Computed values

compound & symmetry & case & method & remark & result \\
\hline
orthorhombic Cu1 Ga2 In1 & Cmcm & - & r²SCAN & - & small-sphere absorption in water over the 400–700 nm range 5.5 μm²/μm³; small-sphere absorption in water over the 700–1350 nm range 1.3 μm²/μm³ \\
MnNb3S6 & P6322 & - & r²SCAN & - & % change in a per 1% change in cell volume 0.21; percentage lattice strain Δc/c at 1% volume dilatation 0.59 \\
monoclinic O4 Os1 & C2/c & - & r2SCAN with spin–orbit coupling & - & valence-band spin-splitting energy 0.00 meV; linear spin-splitting coefficient for holes 0.00 eV Å; spin-orbit-induced spin splitting in the conduction band 0.00 meV; conduction band spin splitting parameter αc 0.00 eV Å \\
monoclinic ordered Ga0.25Al0.75N & Pm & interstitial nitrogen (N_{i}) & r2SCAN with HSE06 band edges & - & (0/-1) defect level above the top of the valence band 2.80 eV; (0/-1) defect level below the bottom of the conduction band 2.13 eV \\
Ta5N3 & P321 & - & r²SCAN & - & average volume per atom 12.7 Å3/atom \\
tetragonal Sb4 Te1 Y5 & I4/m & - & r2SCAN+rVV10 & - & N(EF) with SOC 0.22 per eV per atom \\
MnPd12Sn3 & P4/mmm & - & r²SCAN & - & Mn 3d partial density of states at the Fermi level per eV per Mn atom 0.20; Pd 4d partial density of states at the Fermi level per eV per Pd atom 0.48; Sn 5s partial density of states at the Fermi level per eV per Sn atom 0.086; Sn 5p partial density of states at the Fermi level per eV per Sn atom 0.19 \\
orthorhombic Co5 Fe1 Ni12 & Cmmm & neutral iron-on-cobalt antisite (Fe_{Co}) (site 2 of 3), 36-atom supercell & HSE12s & - & density of states N(E) averaged over approximately EF ± 0.4 eV 0.283 states/eV per atom; DOS spin polarization near EF -22.57 %; total spin magnetic moment of the cell 50.8 Bohr magnetons; max. atomic spin moment ms 3.497 Bohr magnetons \\
tetragonal La1 Pd9 Zr2 & P4/mmm & - & r²SCAN & - & Vzz at the La nucleus -1.11 ×10²¹ V/m²; quadrupole asymmetry parameter for lanthanum 0.00; absolute value of the nuclear quadrupole coupling constant of lanthanum 5.50 MHz; highest nuclear quadrupole resonance frequency of lanthanum 1.18 MHz; Vzz at the Zr nucleus -0.62 ×10²¹ V/m²; quadrupole asymmetry parameter for zirconium 0.00 \\
monoclinic F1 O4 P1 Zr1 & C2/c & zirconium-site tantalum (Ta_{Zr}) & HSE06 & - & (+1/0) defect level above the top of the valence band 4.40 eV; (+1/0) defect level below the bottom of the conduction band 1.73 eV; (0/-1) defect level above the top of the valence band 5.78 eV; (0/-1) defect level below the bottom of the conduction band 0.35 eV \\
hexagonal Au1 La3 Mg3 Tl2 & P-62m & - & r²SCAN & - & CIE L* 81; a* value 0.00; CIE 1976 b* coordinate 4; colour coordinate C* (CIELAB) 4 \\
orthorhombic As1 Ba1 Ca1 Mg1 P1 & Cmc21 & magnesium-site aluminum (Al_{Mg}), defect formation energy minimized over growth conditions & r2SCAN+rVV10 with HSE06 band edges & further charges may be stable & formation energy at the VBM for charge state +1 -0.83 eV; formation energy at the VBM for charge state 0 0.47 eV \\
C12H18Dy2N2NiO20 & P-1 & - & r2SCAN+U+rVV10 & - & elastic modulus c44 3.8 GPa; elastic modulus c55 13.6 GPa; elastic modulus c66 13.6 GPa; elastic modulus c14 0.5 GPa; elastic modulus c15 -10.6 GPa; elastic modulus c16 -14.3 GPa \\
orthorhombic ordered In0.2Al0.8Sb & Imm2 & interstitial antimony (Sb_{i}), defect formation energy minimized over growth conditions & r2SCAN+rVV10 with HSE06 band edges & further charges may be stable & formation energy at the VBM for charge state +3 2.51 eV; formation energy at the VBM for charge state +2 2.71 eV; formation energy at the VBM for charge state +1 2.50 eV; formation energy at the VBM for charge state 0 3.24 eV; formation energy at the VBM for charge state -1 3.90 eV; formation energy at the VBM for charge state -2 6.02 eV \\
ZrTi2SnSe8 & C2/m & sheet, 1 layer & rVV10 & - & cleaving energy 0.40 J/m2 \\
monoclinic Au2 Ca1 Sr1 Zn2 & P21/c & 2/2 SL & PBEsol & - & formation energy -0.58 eV/atom \\